* Ge₂Te₃ (P3̄1m, no. 162): r2SCAN+rVV10 unit cell volume (Z = 2) 294.9 Å³
* Cd₂Hg₂ZnS₅ (I4̄m2, no. 119): r²SCAN unit cell volume 487.0 Å³, number of atoms in the cell 20
* AlB2-type TaB2 (P6/mmm): LDA unit cell volume (Z = 1) 26.55 Å³, volume per atom 8.850 Å³
* PtAu₂Sn₃ (R3̄c, no. 167): r²SCAN unit cell volume (hexagonal axes, Z = 6) 787.3 Å³, volume per atom 21.87 Å³
* ZnC₆O₈N₂·2H₂O (C2/c, no. 15): r2SCAN+rVV10 unit cell volume 884.1 Å³, number of atoms in the cell 92
* ThAu₂Tl (Fm3̄m, no. 225): r²SCAN unit cell volume (16 atoms) 373.3 Å³
* K₉Mg₈Sb₇O₃₀ (Cm, no. 8): r2SCAN+rVV10 unit cell volume 1547 Å³, number of formula units Z 2, volume per atom 14.32 Å³
* Sr₄Bi₂Se (I4/mmm, no. 139): HSE unit cell volume (14 atoms) 560.7 Å³, volume per atom 40.05 Å³
* ZrTiSi₂ (P2₁/m, no. 11): MACE-MPA-0 (machine-learned potential) unit cell volume (8 atoms) 130.6 Å³
* Mn2Ga5 (P4/mbm): GGA-PBEsol unit cell volume (14 atoms) 200.8 Å³
* V₄C₃ (R3̄m, no. 166): r²SCAN unit cell volume (hexagonal axes) 204.0 Å³, number of formula units Z 3
* 2H-BaNiO3 (P63/mmc): r²SCAN unit cell volume 132.1 Å³, number of atoms in the cell 10
* Ba₂Pt₅Pd₅ (Cmmm, no. 65): GGA-PBEsol unit cell volume (24 atoms) 448.6 Å³
* TaCu (R3̄m, no. 166): PET-OMAD-S (machine-learned potential) unit cell volume (hexagonal axes, Z = 3) 89.99 Å³, volume per atom 15.00 Å³
* AcHgO6I (P312): r2SCAN+D3(BJ) unit cell volume 140.0 Å³, number of formula units Z 1
* MgGaAlSe2STe (P1): HSE unit cell volume 185.8 Å³, number of formula units Z 1, volume per atom 26.55 Å³
* fluorite-type NbH₂: LDA unit cell volume (Z = 4) 90.12 Å³
* SrZr₃O (Cmcm, no. 63): r²SCAN unit cell volume 486.4 Å³, number of atoms in the cell 20
* Re2C (P63/mmc): r²SCAN unit cell volume (6 atoms) 69.72 Å³, volume per atom 11.62 Å³
* Cu₄AuSc₅O₁₀ (C2/m, no. 12): HSE unit cell volume 519.6 Å³, number of atoms in the cell 40
* NaNbS2 (P63/mmc): rev-vdW-DF2 unit cell volume (Z = 2) 144.5 Å³
* V₂Ni₃Zn (P4/mmm, no. 123): GGA-PBEsol unit cell volume (Z = 1) 68.76 Å³, volume per atom 11.46 Å³
* Rh₂Ni₃ (Immm, no. 71): HSE03 (remark: doubtful: the cell isn't fully relaxed) unit cell volume (Z = 2) 124.5 Å³, volume per atom 12.45 Å³
* Ni₄GeSi₃ (Pm, no. 6): GGA-PBEsol unit cell volume 98.15 Å³, number of atoms in the cell 8